UMoO5 (space group Pcca) by r²SCAN+U → C44 38.4 GPa, C55 66.7 GPa, C66 40.7 GPa
K2AgSb3O9 (space group Pn-3), N on O's site, site 24h at 0.04 0.09 0.75, in the growth that favours it most by r²SCAN with HSE06 band edges → ΔE_f(q = +1) with the Fermi energy at the VBM 3.50 eV, ΔE_f(q = 0) with the Fermi energy at the VBM 4.18 eV, ΔE_f(q = -1) with the Fermi energy at the VBM 6.13 eV
Y2ZnAl (space group P4/mmm) by DFT-PBEsol → cell volume per atom 22 Å3/atom
cubic ZrO2(110) on monoclinic BiO2(100) by r²SCAN+rVV10 with HSE06 band edges → valence band offset (ZrO2 relative to BiO2) 0.15 eV, conduction band offset (ZrO2 relative to BiO2) 2.84 eV
La6IrPd5 (space group Immm) by DFT-r2SCAN → La 5d PDOS per atom integrated over occupied states 2.1, mean energy of the filled lanthanum 5d states measured from the Fermi level -2.49 eV, La 4f PDOS per atom integrated over occupied states 0.2, mean energy of the filled lanthanum 4f states measured from the Fermi level -2.25 eV, Ir 5d PDOS per atom integrated over occupied states 8.0, mean energy of the filled iridium 5d states measured from the Fermi level -2.56 eV
Ge–Te–Se glass (33 at.% Ge, 6 at.% Te and 61 at.% Se) by r²SCAN with HSE06's shift (remark: a learned potential made the glass) → index of refraction at 1550 nm 2.573
Zr2Mn3Ga (space group P63/mmc) by DFT-r2SCAN → cell volume per atom 17 Å3/atom
4H-SiC (space group P63mc), titanium–scandium complex (Ti(Si)–Sc(Si)) by DFT-HSE06 (remark: shallow levels aren't counted) → highest stable q 0 e, min. stable charge state -1 e
Cs3Sr2CaBr9 (space group P-3m1) by r²SCAN+rVV10 → energy above the hull (EAH) 29 meV/atom, energy of cohesion 3.71 eV atom⁻¹, density 3.74 g/cc
CdI2-type HfSe2 by r²SCAN+rVV10 (remark: without LO-TO splitting) → highest Γ-point phonon frequency 221 cm⁻¹
ScFeC2 (space group P4/nmm) by DFT-r2SCAN → ρλ product along the least favorable axis 62.6 ×10⁻¹⁶ Ω m²
K2AgP4O12 (space group Cc) by DFT-r2SCAN → minimum phosphorus–oxygen bond distance d_min 1.47 angstrom, minimum silver–oxygen bond distance d_min 2.12 angstrom, minimum potassium–oxygen bond distance d_min 2.70 angstrom